Simulation summary

According to r²SCAN, with polar phonons by Feynman's polaron, tetragonal KMgP in P4/nmm has a large-polaron mass m_pol (electrons) of 0.278 m_0 and a m_pol* (large hole polaron) of 1.661 m_0.
According to PET-OMAD-S (machine-learned potential), tetragonal Rb3TaO8 in I-42m has a GH of 10.99 GPa, a polycrystalline Young's modulus (Hill) of 29.66 GPa, an elastic modulus C11 of 62.75 GPa, an elastic modulus C12 of 33.14 GPa, an elastic modulus C13 of 20.33 GPa and an elastic modulus C33 of 37.39 GPa.
According to PBE+D3(BJ), cubic ordered Na0.75Li0.25Br in Pm-3m has a ΔEf of -1.9 eV atom⁻¹.
Experiment gives LiCl (Fm-3m) a band gap of 9.33 eV. At the PBE+D3 level, B1 LiCl shows a calculated direct gap Eg,dir of 6.518 eV.
At the G₀W₀@r²SCAN (with r²SCAN's spin-orbit coupling added) level, rhombohedral Tl4BaV2O8 in R-3m shows a calculated minimum direct band gap (G0W0+SOC) of 4.03 eV and a calculated direct QP gap minus fundamental QP gap (G_0W_0, SOC included) of 0.05 eV.
At the PBEsol level, γ′-Ni4N shows a ΔEf of 0.0 eV atom⁻¹.
At the PBE level, tetragonal TiSiC2 in P-4m2 (-1% biaxial strain in the (110) plane) shows an atomic volume of 12 Å³/atom.
At the r2SCAN level, the cubic AlSi31 (211) surface in I-43m shows a surface formation energy of 1.6 J m-2.